Computed values

indium gallium sulfide InGa₃S₄ (Pm, No. 6) / PET-OMAD-S (machine-learned potential) / cell volume V: 169.7 Å³ / number of formula units Z: 1 / volume per atom: 21.22 Å³
Sc2OsCd (Fm-3m) / r2SCAN / cell volume V: 296.2 Å³ / number of atoms in the cell: 16
MgBeGe₂P₄ (I-4, No. 82) / vdW-DF3-opt2 / cell volume V (16 atoms): 315.6 Å³ / volume per atom: 19.72 Å³
anatase-type tin dioxide / SevenNet-l3i5 (machine-learned potential) / cell volume V (Z = 4): 170.5 Å³
AlCu (Pm-3m) / PBEsol / cell volume V: 26.03 Å³ / number of formula units Z: 1
palladium nickel antimonide PdNiSb₄ (P2₁/c, No. 14) / GAM / cell volume V: 275.5 Å³ / number of atoms in the cell: 12
Sc₂MnRu₂Sn intermetallic (P-3m1, No. 164) / MACE-MPA-0 (machine-learned potential) / cell volume V (6 atoms): 99.28 Å³ / volume per atom: 16.55 Å³
fcc aluminum / PBE / cell volume V (4 atoms): 65.75 Å³
Pd2HfIn (Fm-3m) / MS2 / cell volume V: 275.0 Å³ / number of formula units Z: 4
half-Heusler ScNiSb / LDA / cell volume V (12 atoms): 214.4 Å³ / volume per atom: 17.87 Å³
Ba₂BN₂Br (R-3m, No. 166) / LDA / cell volume V (hexagonal axes, Z = 3): 430.2 Å³ / volume per atom: 23.90 Å³
tantalum niobium phosphide TaNbP₂ (P-6, No. 174) / PET-OMAD-S (machine-learned potential) / cell volume V: 210.5 Å³ / number of atoms in the cell: 12
LaCu2Si2 (I4/mmm) / PBEsol / cell volume V: 166.0 Å³ / number of atoms in the cell: 10
potassium metaantimonate (Pm-3m, No. 221) / r2SCAN+rVV10 / cell volume V (5 atoms): 61.70 Å³
Cs3Bi2Br9 (P-3m1) / optB88-vdW / cell volume V: 537.3 Å³ / number of atoms in the cell: 14 / volume per atom: 38.38 Å³
CsH₂PO₃S (Cm, No. 8) / MS0 / cell volume V: 275.2 Å³ / number of atoms in the cell: 16 / volume per atom: 17.20 Å³